With r²SCAN, we obtain for the (301) surface of kyawthuite (BiSbO4) (C2/c) (ending in BiSbO4 over BiSbO4) an offset of occupied surface levels above the VB edge of 0.47 eV and an average surface stress (f_xx + f_yy)/2 (positive in tension) of -0.3 N/m.